compound	space group	theory	conventional cell volume (hexagonal axes, Z = 3) [Å³]
Ti5Ag2C3	R-3m	GGA-PBEsol	390.0